LiAg (space group P-6m2) was studied in r2SCAN, where its cell volume V equals 32.51 Å³ and its number of formula units Z equals 1.